Calculated properties

compound & symmetry & method & result \\
\hline
TiNb₃ & P4/mmm & r²SCAN & volume of the unit cell 71.20 Å³; number of formula units Z 1 \\
SrThF₆ & Fm-3m & r2SCAN+SOC & cell volume (32 atoms) 806.7 Å³; volume per atom 25.21 Å³ \\